NaSrSbSe3 in P1; G0W0@r²SCAN (with r²SCAN's spin-orbit coupling added); computed least direct gap by G0W0 with spin-orbit coupling: 2.66 eV; computed excess of the least direct gap over the band gap by G0W0 with spin-orbit coupling: 0.05 eV
Mg3HgTe4 in I-42m; G0W0@r²SCAN (with r²SCAN's spin-orbit coupling added); computed least direct gap by G0W0 with spin-orbit coupling: 2.58 eV; computed excess of the least direct gap over the band gap by G0W0 with spin-orbit coupling: 0.00 eV
K2SnTe2 in Cmc21; G0W0@r²SCAN (with r²SCAN's spin-orbit coupling added); computed least direct gap by G0W0 with spin-orbit coupling: 2.11 eV; computed excess of the least direct gap over the band gap by G0W0 with spin-orbit coupling: 0.05 eV
layered perovskite strontium pyroniobate in #36; G0W0@r²SCAN (with r²SCAN's spin-orbit coupling added); computed least direct gap by G0W0 with spin-orbit coupling: 4.84 eV; computed excess of the least direct gap over the band gap by G0W0 with spin-orbit coupling: 0.22 eV
cubic ordered Mg$_{0.75}$Zn$_{0.25}$Se in #215; G0W0@r²SCAN (with r²SCAN's spin-orbit coupling added); computed least direct gap by G0W0 with spin-orbit coupling: 3.93 eV; computed excess of the least direct gap over the band gap by G0W0 with spin-orbit coupling: 0.00 eV
tetragonal ordered MgSn$_{0.5}$Si$_{0.5}$P$_2$ in #82; G0W0@r²SCAN (with r²SCAN's spin-orbit coupling added); computed least direct gap by G0W0 with spin-orbit coupling: 2.54 eV; computed excess of the least direct gap over the band gap by G0W0 with spin-orbit coupling: 0.00 eV
Sr3Sn2O7 in Cmcm; G0W0@r²SCAN (with r²SCAN's spin-orbit coupling added); computed least direct gap by G0W0 with spin-orbit coupling: 4.86 eV; computed excess of the least direct gap over the band gap by G0W0 with spin-orbit coupling: 0.16 eV
monoclinic AgZn$_2$GaSe$_4$ in #8; G0W0@r²SCAN (with r²SCAN's spin-orbit coupling added); computed least direct gap by G0W0 with spin-orbit coupling: 1.06 eV; computed excess of the least direct gap over the band gap by G0W0 with spin-orbit coupling: 0.00 eV
rhombohedral MgHfI$_3$Cl$_3$ in #146; G0W0@r²SCAN (with r²SCAN's spin-orbit coupling added); computed least direct gap by G0W0 with spin-orbit coupling: 3.84 eV; computed excess of the least direct gap over the band gap by G0W0 with spin-orbit coupling: 0.00 eV
rhombohedral Hf(TeO$_3$)$_2$ in #148; G0W0@r²SCAN (with r²SCAN's spin-orbit coupling added); computed least direct gap by G0W0 with spin-orbit coupling: 5.95 eV; computed excess of the least direct gap over the band gap by G0W0 with spin-orbit coupling: 0.46 eV
monoclinic boron carbide (B$_4$C) in #8; G0W0@r²SCAN; computed least direct gap by G0W0 with spin-orbit coupling: 4.39 eV; computed excess of the least direct gap over the band gap by G0W0 with spin-orbit coupling: 0.35 eV
monoclinic LiTlHPO$_3$ in #5; G0W0@r²SCAN (with r²SCAN's spin-orbit coupling added); computed least direct gap by G0W0 with spin-orbit coupling: 6.31 eV; computed excess of the least direct gap over the band gap by G0W0 with spin-orbit coupling: 0.15 eV